LaSn2Bi (space group P4/mmm)
functional: r2SCAN+rVV10
minimum La–Bi interatomic distance: 3.37 Å
shortest Sn–Sn bond length: 3.37 Å

ScAu8Zn2 (space group C2/m)
functional: DFT (r2SCAN)
minimum Au–Zn interatomic distance: 2.67 Å
minimum Sc–Au interatomic distance: 2.83 Å